hexagonal Li<sub>2</sub>O<sub>2</sub> (space group P-6m2) / r2SCAN, harmonic, at constant volume / harmonic heat capacity at 298 K by r2SCAN 72.8 J/(mol K) [experimental value: Li2O2 (P63/mmc): heat capacity = 70.6 J/(mol K) (298 K)]
rhombohedral Al<sub>6</sub>B<sub>19</sub>O<sub>30</sub>N<sub>5</sub> (space group R3m) / r2SCAN, harmonic, at constant volume / harmonic heat capacity at 298 K by r2SCAN 690 J/(mol K)